wurtzite AlN [P6_3mc] by a calculation of effective masses (r2SCAN on HSE06's structure, without spin-orbit coupling) → splitting between the spin-up and spin-down valence band maxima 0.00 eV